DFT results

P-4m2 AlInAs2(100) [zincblende (110)] on P-4m2 InGaP2(100) [zincblende (110)]
functional: r2SCAN+rVV10
remark: not checked against measurements
valence offset (film less substrate): 0.25 eV
conduction offset (film less substrate): 0.00 eV

Ga4NP2As (space group Cm), C substituting for N, 1 in 4
functional: r2SCAN
calculated gap between filled and empty levels: 0.000 eV

trigonal TiWS₂Se₂ (space group P3̄m1)
functional: r2SCAN+rVV10
density of states within about 0.2 eV of the Fermi level: 0.299 states/eV per atom
shear modulus (Hill average): 35.10 GPa
Young's modulus (Hill average): 84.19 GPa
elastic constant C11: 161.7 GPa
elastic constant C12: 19.69 GPa
elastic constant C13: 17.84 GPa

triclinic Cu₆OF₁₁ (space group P1)
functional: r2SCAN
nearest neighbours (Cu–O): 1.84 Å
nearest neighbours (Cu–F): 1.88 Å